| Compound | Space group | Functional | Result |
|---|---|---|---|
| YFe2 | I41/amd | r2SCAN | mean Bader charge (Y) 1.39 e; mean Bader charge (Fe) -0.69 e |
| tetragonal MnFr₂Br₅ | I4mm, no. 107 | r2SCAN+U+rVV10 | effective density of valence states at 300 K 2.9e+19 per cm³; distance to the next valence band of its spin 0.25 eV; distance to the valence top of the other spin 0.37 eV |
| Ta2AsTe | P-6m2 | r2SCAN+rVV10 | density 12.25 g/cm³; energy above competing phases 260 meV/atom; cohesive energy 5.82 eV/atom; states at Fermi level 0.56 per eV per atom |
| half-Heusler BiCoZr | - | r2SCAN | largest longitudinal e 0.91 C/m²; largest longitudinal d 8.1 pC/N; largest shear d 14.1 pC/N; size of hydrostatic d 0.0 pC/N; largest longitudinal g 31.1 mV m/N; largest thickness coupling k2 1.6 % |
| Ti3WCN | Imm2 | MACE-MPA-0 (machine-learned potential) | lowest optical phonon at the zone centre (negative if imaginary) 101.9 cm⁻¹ |
| tetragonal MnAg₃S₄ | I4̄2m, no. 121 | r2SCAN + spin-orbit coupling | orbital moments (spins along c, S) -0.002 μB; orbital moments (spins along a, S) -0.002 μB |
| tetragonal GaFe₂U₂ | P4/mbm, no. 127 | HSE06 | computed band gap 0.00 eV |
| orthorhombic Sn₂PtAc | Cmcm, no. 63 | r2SCAN | plasma frequency 4.15 eV; rms Fermi velocity 6.89 ×10⁵ m/s; resistivity times mean free path 20.5 ×10⁻¹⁶ Ω m²; lowest plasma frequency 2.81 eV; highest plasma frequency 4.77 eV; resistivity times mean free path along best axis 16.2 ×10⁻¹⁶ Ω m² |
| perovskite barium zirconium trisulfide | - | r2SCAN+rVV10 | field gradient Vzz (Ba) 4.10 ×10²¹ V/m²; field gradient's asymmetry (Ba) 0.86; quadrupole coupling size (Ba) 23.4 MHz; highest NQR line (Ba) 13.0 MHz; field gradient Vzz (Zr) 0.65 ×10²¹ V/m²; field gradient's asymmetry (Zr) 0.38 |
| tetragonal AlNaS₂ | I4̄2d, no. 122 | r2SCAN | mean electron effective mass 0.30 electron masses |
| triclinic C₂H₆Cl₃O₂Ta | P1̄, no. 2 | r2SCAN+rVV10 | electrons per atom (filled shells, O 2p) 4.7; band centre from the valence band top (filled shells, O 2p) -3.84 eV; electrons per atom (filled shells, Cl 3p) 5.4; band centre from the valence band top (filled shells, Cl 3p) -1.38 eV |
| BPN3H9 | P21/c | r2SCAN+rVV10 | distance to the next valence band 0.00 eV |